Simulation summary

Task: estimate the HSE06 result for PdTi<sub>2</sub>Ge<sub>2</sub> [P4/mbm, No. 127].
Answer: unit cell volume 155.7 Å³ and number of formula units Z 2

Q: What does LDA give for WMo4 [Fmmm]?
A: The conventional cell volume is 303.2 Å³ and the number of formula units Z is 4.

Q: What does EAM (force field) give for MoW<sub>8</sub> [I4/mmm, No. 139]?
A: The cell volume is 285.5 Å³, the number of formula units Z is 2 and the volume per atom is 15.86 Å³.

Task: estimate the PET-OMat-S (machine-learned potential) result for PbCd2HgSe4 [Fmm2].
Answer: volume of the unit cell (Z = 4) 1045 Å³